Simulation summary

Task: estimate the r2SCAN result for Ni9SiSb2 in P4/mmm.
Answer: calculated band gap with spin-orbit coupling 0.00 eV

Task: estimate the r2SCAN result for Y6BiO12 in R-3.
Answer: volume 14 Å³ per atom